Simulation summary

At the r2SCAN meta-GGA level, LiScPdGe (F-43m) (temp. 300 K) shows a frequency at 50% cumulative lattice thermal conductivity for 100 nm grains of 78 cm-1 and a frequency at 90% cumulative lattice thermal conductivity for 100 nm grains of 147 cm-1.
According to PET-OMat-S (machine-learned potential), Au3Cu3Ga2 (Pmmm) has a G_VRH of 19.95 GPa, an E_Hill of 56.67 GPa, a Poisson's ratio (Voigt–Reuss–Hill average) of 0.421, a longitudinal sound velocity v_l (polycrystalline) of 3.401 km/s, a shear sound speed (polycrystalline) of 1.259 km/s and a Θ_D (elastic) of 171.8 K.
According to r2SCAN shifted to the HSE06 gap, ordered Rb0.5Li0.5BH4 (Cmc2_1) has a direct absorption onset at α = 1 μm⁻¹ of 7.63 eV, a calculated energy difference ΔE (absorption onset minus band gap) of 0.53 eV, a direct absorption onset at α = 10 μm⁻¹ of 8.20 eV, a direct optical absorption coefficient α at λ = 589 nm of 0.00 per μm and an ideal solar cell efficiency η (thickness L = 0.5 μm, direct absorption) of 0.0 %.
At the GGA-PBEsol level, Ca2WSeO8 (P2/c) (+0.75% uniaxial strain along [100]) shows a hole effective mass m_h* harmonically averaged over directions of 2.259 mₑ, an E_strain of 0.132 meV/atom and a longitudinal stress in uniaxial tension (+) or compression (−) of 0.612 GPa.
At the HSE06 hybrid DFT level, AgCu2Sn (P4mm) shows a DOS within ~0.2 eV of E_F of 0.202 states/eV per atom, a mean Fermi velocity ⟨v_F⟩ of 11.84 10⁵ m/s, a G_VRH of 23.33 GPa, an E_Hill of 64.13 GPa, a C11 of 118.1 GPa and a C12 of 75.87 GPa.
According to r2SCAN meta-GGA, CsCo4O8 (P6_3/mmc) (remark: the magnetic order is undecided) has a largest site-resolved magnetic moment of 0.90 μB, a magnetic polarization J of 0.06 T, an abs(P(E_F)) of 100 % and an E(lowest non-FM order) − E(FM) of -13 meV per magnetic atom.
At the r2SCAN+U+rVV10 level, Cs3Cr2Cl9 (P6_3/mmc) shows a mean onsite force constant of the cesium atoms of 30 N/m, a mean onsite force constant of the chromium atoms of 226 N/m and a mean onsite force constant of the chlorine atoms of 78 N/m.
At the r2SCAN meta-GGA level, MgInAlF6 (P312) shows a frequency of the strongest IR mode of 457 cm-1, an integrated molar absorption coefficient of the strongest IR band of 752 km/mol, a total infrared intensity of 2828 km/mol and a maximum polar LO phonon wavenumber of 683 cm-1.
According to r2SCAN meta-GGA, PdAu2Zn6 (Immm) has a plasma frequency of 7.42 eV, a Fermi-surface rms average of v_F of 10.5 ×10⁵ m/s, a bulk resistivity × electron mean free path of 9.88 ×10⁻¹⁶ Ω m², a min. plasma freq. of 6.31 eV, a Drude plasma energy (maximum over directions) of 8.41 eV and a ρλ along the most favorable axis of 8.06 ×10⁻¹⁶ Ω m².
At the GGA-PBEsol level, ScInC (R-3m) shows a C44 of 10.37 GPa, a Poisson's ratio (Voigt–Reuss–Hill average) of 0.387, a longitudinal sound velocity v_l (polycrystalline) of 4.372 km/s, a shear sound speed (polycrystalline) of 1.875 km/s and a Θ_D (elastic) of 247.8 K.
At the r2SCAN+U+rVV10 level, FeBr2·4H2O (P2_1/c) shows a hole effective mass along the c axis of 4.2 mₑ and a m_h* along b of 9.6 mₑ.
According to r2SCAN meta-GGA, L12 ZrRh3 (Pm-3m) has a D_calc of 10.95 g/cm³, a formation energy with respect to competing phases of -113 meV/atom, an atomization energy per atom of 6.24 eV per atom and a density of states at the Fermi level of 0.81 per eV per atom.
In the lab, GdAlO3 (perovskite, Pnma) shows a density of 7.44 g/cm³. At the r2SCAN meta-GGA level, GdAlO3 (Imma) shows a distance to the convex hull of 10 meV/atom, an atomization energy per atom of 6.80 eV per atom and a D_calc of 7.49 g/cm³.
According to r2SCAN+rVV10, rhodium(001) in contact with wolframite-type zinc tungstate (010) (remark: this method failed a lab check: a work of adhesion's change between two substrates) has a work of separation (WoS) of 1.25 J m-2, an adhesion energy W_ad (capped at twice the metal's surface energy) of 1.25 J m-2 and an angle of contact of 126 degrees.
At the r2SCAN meta-GGA level, Co2UN2 (P4mm) shows a D_calc of 10.69 g/cm³, a formation energy with respect to competing phases of 175 meV/atom, an atomization energy per atom of 5.66 eV per atom and a density of states at the Fermi level of 0.56 per eV per atom.
At the r2SCAN meta-GGA level, μ-phase Ta7Fe6 shows a stiffness coefficient c11 of 363 GPa, a stiffness coefficient c12 of 131 GPa, a stiffness coefficient c13 of 123 GPa, a stiffness coefficient c33 of 337 GPa, a stiffness coefficient c44 of 73.5 GPa and a stiffness coefficient c14 of 0.2 GPa.